Simulation summary

Crystal	Symmetry	Functional	Remark	Result
AlMn$_{3}$B$_{2}$	P6$_{3}$/mmc, No. 194	GGA-PBE	another spin order may be lower	total spin moment 5.29 μB per formula unit
Al$_{3}$Sc$_{7}$	Immm, No. 71	r²SCAN	the magnetic order is undecided	magnetic moment per formula unit 3.02 μB
Ga$_{3}$SiCN$_{3}$	Pm, No. 6	r²SCAN	-	total spin moment 0.00 μB/formula unit
NaCs$_{3}$Cl$_{2}$	P$\bar{3}$m1, No. 164	r2SCAN+rVV10	-	magnetic moment 0.00 μB/formula unit
GaCa	I4$_{1}$/amd, No. 141	r²SCAN	-	net moment per formula unit 0.00 μB
GaBeCa	P$\bar{6}$m2, No. 187	GGA-PBEsol	-	M$_{tot}$ per f.u. 0.00 μB
EuMg3SiN4	#88	r²SCAN	-	total magnetic moment 7.00 μB/formula unit
Sc$_{4}$Gd	I4/mmm, No. 139	MVS	not the ground state	net magnetic moment 7.69 μB/formula unit
Si$_{2}$O$_{3}$NH	P2$_{1}$, No. 4	r2SCAN+rVV10	-	magnetic moment 0.00 μB per formula unit
WMoNb$_{2}$V$_{4}$Te$_{16}$	Amm2, No. 38	BEEF-vdW	another spin order may be lower	total magnetic moment per formula unit 3.76 μB
CrFeMnLaN$_{4}$	P2$_{1}$/c, No. 14	r²SCAN	-	magnetic moment per formula unit 0.00 μB
Fe2RhPd9	P4/mmm	r²SCAN	-	total magnetic moment 11.15 μB/formula unit
SrGaSiH	P3m1	r²SCAN	-	M$_{tot}$ per f.u. 0.00 μB
Fe$_{4}$WTa	P$\bar{3}$m1, No. 164	r²SCAN	another spin order may be lower	total magnetic moment per formula unit 9.47 μB
MnCuCs$_{2}$I$_{6}$	I4/mmm, No. 139	LDA+U	-	net magnetic moment 4.0 μB per formula unit
SnPdScLi	F$\bar{4}$3m, No. 216	GGA-PBE	-	total spin moment 0.00 μB/formula unit